DFT results

ZrSrS2F2 (#99) | DFT (PBEsol) | unit cell volume (6 atoms): 95.48 Å³
TiZrAs (#139) | DFT (r2SCAN) | unit cell volume (12 atoms): 212.3 Å³ | volume per atom: 17.69 Å³
Sb2S3O12 (#5) | r2SCAN+rVV10 | unit cell volume (Z = 2): 489.3 Å³
NbSnAsO6 (#149) | HISS | unit cell volume: 103.7 Å³ | number of formula units Z: 1
AuBa (#221) | DFT (r2SCAN) | unit-cell volume: 63.46 Å³ | number of formula units Z: 1
InTi2ZrB (#123) | DFT (r2SCAN) | cell volume (Z = 1): 87.54 Å³
RuEu2H6 (#225) | r2SCAN+rVV10 | unit cell volume (Z = 4): 409.0 Å³ | volume per atom: 11.36 Å³
SrAl2O7B2 (#167) | DFT (r2SCAN) | cell volume V (hexagonal axes): 1004 Å³ | number of formula units Z: 6
Ga3InP2Sb2 (#38) | DFT (PBEsol) | volume of the unit cell: 407.7 Å³ | number of formula units Z: 2
TiZrSe4 (#115) | DFT (r2SCAN) | conventional cell volume: 137.0 Å³ | number of formula units Z: 1
SnTi3 (#221) | DFT (PBEsol) | unit-cell volume: 69.55 Å³ | number of formula units Z: 1
LuPtSn (P-62m) | PET-OMAD-S (machine-learned potential) | volume of the unit cell: 183.6 Å³ | number of atoms in the cell: 9